First-principles data

| Formula | Symmetry | System | Functional | Remark | Result |
|---|---|---|---|---|---|
| K3Al2As3 | P21/m, No. 11 | arsenic vacancy defect, site 2e at 0.67 0.25 0.26 | r²SCAN+rVV10 with HSE06 band edges | - | trap level Et − Ev (1+/0) 1.53 eV; trap depth Ec − Et (1+/0) 0.55 eV; trap level Et − Ev (0/1-) 1.65 eV; trap depth Ec − Et (0/1-) 0.44 eV; trap level Et − Ev (1-/2-) 2.08 eV; trap depth Ec − Et (1-/2-) 0.00 eV |
| TiGeTe6 | C2/m | F on Te's site, site 4i at 0.35 0 0.98 | r²SCAN+rVV10 with HSE06 band edges | further charges may be stable | trap level Et − Ev (1+/1-) 0.29 eV; trap depth Ec − Et (1+/1-) 0.27 eV |
| non-crystalline La2Hf2O7 | - | lead incorporated on the hafnium site, mean over sites | r2SCAN | the same calculation in HSE06 failed its lab check; a learned potential made the glass | trap level Et − Ev (1+/0) 0.08 eV; trap level Et − Ev (0/1-) 1.97 eV; trap level Et − Ev (1-/2-) 1.01 eV; trap level Et − Ev (0/2-) 1.49 eV |
| palladium monoselenide (PdSe) | P42/mbc, No. 135 | holmium incorporated on the palladium sublattice, site 8g at 0.11 0.61 0.25 | DD-RSH-CAM | further charges may be stable; 4f levels left out | trap level Et − Ev (1+/0) 0.83 eV; trap depth Ec − Et (1+/0) 0.01 eV |
| hafnium(IV) oxide (HfO2) | Pca21, No. 29 | interstitial hydrogen atom | r²SCAN with HSE06 band edges | - | trap level Et − Ev (1+/1-) 3.90 eV; trap depth Ec − Et (1+/1-) 2.18 eV |
| ordered Hg0.5Cd0.5Te | Pmn21, No. 31 | lanthanum incorporated on the mercury sublattice | r²SCAN+rVV10 with HSE06 band edges | - | trap level Et − Ev (1+/0) 0.71 eV; trap depth Ec − Et (1+/0) 0.00 eV |
| ordered Mg0.8Zn0.2Se | R3m, No. 160 | lithium incorporated on the zinc sublattice | DD-RSH-CAM | further charges may be stable | trap level Et − Ev (0/1-) 1.03 eV; trap depth Ec − Et (0/1-) 2.98 eV |
| lanthanum zinc titanate (La2ZnTiO6) | P21/c, No. 14 | holmium incorporated on the lanthanum sublattice | HSE06 | 4f levels left out | trap level Et − Ev (2+/0) 0.44 eV; trap depth Ec − Et (2+/0) 4.25 eV |
| Tl3BSe3 | P21/m, No. 11 | nitrogen incorporated on the selenium sublattice, site 4f at 0.25 0.58 0.17 | r²SCAN+rVV10 with HSE06 band edges | - | trap level Et − Ev (1+/1-) 0.21 eV; trap depth Ec − Et (1+/1-) 1.02 eV |
| BaLa2ZnO5 | I4/mcm, No. 140 | nitrogen incorporated on the oxygen sublattice, site 16l at 0.15 0.65 0.37 | DD-RSH-CAM | further charges may be stable | trap level Et − Ev (3+/2+) 1.71 eV; trap depth Ec − Et (3+/2+) 4.08 eV; trap level Et − Ev (2+/0) 1.97 eV; trap depth Ec − Et (2+/0) 3.81 eV; trap level Et − Ev (0/1-) 2.64 eV; trap depth Ec − Et (0/1-) 3.14 eV |
| polar orthorhombic zirconium(IV) oxide | - | gold incorporated on the zirconium sublattice | HSE06 | - | trap level Et − Ev (1+/0) 1.33 eV; trap depth Ec − Et (1+/0) 4.18 eV; trap level Et − Ev (0/1-) 1.45 eV; trap depth Ec − Et (0/1-) 4.06 eV; trap level Et − Ev (1-/2-) 2.89 eV; trap depth Ec − Et (1-/2-) 2.62 eV |
| ordered Hf0.5Zr0.5O2 | Pc, No. 7 | tantalum–yttrium defect pair (Ta_Hf–Y_Hf), an ordered alloy | PBE0 | some electrons of Ta_Hf–Y_Hf(-4) may be the host's own; some electrons of Ta_Hf–Y_Hf(-5) may be the host's own; Ta_Hf–Y_Hf(-5) may not be converged | trap level Et − Ev (4-/5-) 5.91 eV |